[r2SCAN] tetragonal Sn4Pt3MgSr2 (space group P-4m2, No. 115): DOS at EF = 0.44 per eV per atom
[r2SCAN] Al2MgO4 spinel: average linear thermal expansivity at T = 300 K = 5.7 ppm/K, mean coefficient of linear thermal expansion from 300 to 1000 K = 7.8 ppm/K, αL (full QHA, 300 K) = 5.8 ppm/K, mode-averaged Grüneisen parameter ⟨γ⟩ at T = 300 K = 1.15, (∂P/∂T)_V at 300 K = 3.3 MPa/K, zero-point lattice expansion ΔV/V = 0.95 % of volume [measured: linear thermal expansion coefficient = 7.6 10⁻⁶/K (spinel), Grüneisen parameter = 1.41 (fcc, high-temperature limit, thermal expansion data)]
[r2SCAN+rVV10] orthorhombic CuAgI2 (space group Pmn2_1, No. 31): principal component of the electric field gradient at the silver site = -1.37 ×10²¹ V/m², EFG asymmetry (Ag) = 0.99, principal component of the electric field gradient at the copper site = -0.179 ×10²¹ V/m², EFG asymmetry (Cu) = 0.75, magnitude of the Cu quadrupole coupling constant = 0.951 MHz, max. NQR freq. (Cu) = 0.518 MHz
[r2SCAN+rVV10] Ge4As2Te7(0001)/FeSe2(010) interface, coincidence cell 3: ideal work of separation = 0.482 J m-2, minimum interfacial distance = 2.74 angstrom, potential step due to the interface dipole = -0.303 eV